Computed values

Ba3Mn2O8 in R-3m / r2SCAN+U / spacing between the uppermost valence band and the next one of like spin: 0.13 eV
Ir8Fe in I4/mmm, no. 139 / r2SCAN with spin–orbit coupling / anisotropy constant K: 10.4 MJ/m³ / anisotropy energy E_ani: 8.1 meV per magnetic atom / magnetization due to electron spin: 0.18 T
ordered Sc0.25In0.5Al0.25N in Amm2, no. 38, P = 4 GPa / MVS / theoretical electronic band gap: 2.07 eV
Li6KSbO6 in R-3m, no. 166 / r2SCAN / modulus of the lithium nuclear quadrupole coupling e²Qq/h: 0.208 MHz / highest pure quadrupole resonance frequency of lithium: 0.105 MHz / Sb-site Vzz: 3.10 ×10²¹ V/m² / asymmetry parameter of the electric field gradient at Sb: 0.00 / modulus of the antimony nuclear quadrupole coupling e²Qq/h: 40.7 MHz / highest pure quadrupole resonance frequency of antimony: 12.2 MHz
I4/mmm VNi3(001) on F-43m CdS(110) / r2SCAN+rVV10 / shortest nearest-neighbour distance across the interface: 2.14 Å / interfacial dipole energy: 0.11 eV
SiGe3N4O2 in P1, +4.5% biaxial strain in the (001) plane, other dimensions held / HLE17 / effective mass of electrons: 0.33 m_e
MoKCs2BrF5 in I4mm, no. 107, +3% equibiaxial strain in (001) / LDA / largest local spin magnetic moment μ_spin: 2.517 μB
CoGa3B4O12 in R-3, no. 148 / r2SCAN / E_f: -2.23 eV/atom
ordered Hg0.5Zn0.5Se in P-4m2, no. 115, 300 K / r2SCAN+rVV10 / 3rd-order/2nd-order force ratio in percent for thermal displacements with classical statistics: 23 / percent of heat-carrying phonon scattering due to four-phonon processes: 35 / percentage of κ_lat carried by phonon coherences: 7
AlMnV in I4mm, no. 107 / r2SCAN / fractional change in magnetic moment per fractional change in volume: 1.41 / modulus of hydrostatic compression: 104 GPa
ordered ZnS0.4Te0.6 in Imm2, no. 44 / PET-OMat-S+D3(BJ) (machine-learned potential) / compression modulus: 57 GPa
BiCu2Ni4Mo(001) surface in I-4m2, no. 119, without spin polarization / r2SCAN / E_vac − EF: 4.17 eV
ordered Mg0.25Cd0.75Te in Pmm2, no. 25, +3.6% [001]/[010] shear strain / HISS / theoretical minimum direct band gap: 2.201 eV / energy relative to the unstrained structure: 2.966 meV/atom / shearing stress: 0.766 GPa
ordered W0.5Mo0.5F3 in R-3, no. 148 / r2SCAN with spin–orbit coupling / anisotropy constant K: -9.60 MJ/m³ / anisotropy energy E_ani: -3.4 meV per magnetic atom
Hf2FeRh in P4/mmm / r2SCAN / unsigned on-site spin magnetic moment (Fe, w/ SOC): 1.62 μB
MoGdO4 in I41/amd, no. 141 / r2SCAN+U / modulus of the molybdenum nuclear quadrupole coupling e²Qq/h: 0.751 MHz / highest pure quadrupole resonance frequency of molybdenum: 0.225 MHz / O-site Vzz: -4.39 ×10²¹ V/m² / asymmetry parameter of the electric field gradient at O: 0.52 / modulus of the oxygen nuclear quadrupole coupling e²Qq/h: 2.72 MHz / highest pure quadrupole resonance frequency of oxygen: 0.779 MHz
Ti2Si2O7 in C2/m, no. 12 / r2SCAN+U / E_f: -3.15 eV/atom
Ca2Rh3Ge in R-3m / r2SCAN (remark: metallic, and in good metals electrons carry most of the heat) / Pugh's ductility index (B/G): 2.38 / compressional wave velocity: 5.17 km/s / sound velocity vT (shear mode): 2.68 km/s / mean sound speed: 3.00 km/s / Debye temperature TD: 343 K / minimum lattice thermal conductivity κ_min: 0.87 W/m·K
Rh2Ba6P in C2/m, no. 12 / r2SCAN+rVV10 / Rh-site Vzz: -6.80 ×10²¹ V/m² / asymmetry parameter of the electric field gradient at Rh: 0.63 / P-site Vzz: -0.60 ×10²¹ V/m² / asymmetry parameter of the electric field gradient at P: 0.30
SnCaTeO6 in P-31c, no. 163 / r2SCAN / frequency of the highest polar LO mode: 719 cm-1
AlAcO3 in Pm-3m, no. 221 / r2SCAN / E_f: -3.61 eV/atom
VTa2O6 in P42/mnm, no. 136, O 1s photoelectron line / r2SCAN+U / binding energy relative to the valence band maximum: 530.67 eV
Al2MnV in P4/mmm, no. 123, +1.5% equibiaxial strain in (001) / HSE06 / theoretical electronic band gap: 0.00 eV
BeHgZnS3 in Imm2, -0.75% biaxial strain in the (100) plane / r2SCAN / energy relative to the unstrained structure: 0.999 meV/atom / average in-plane stress (tensile positive): -1.094 GPa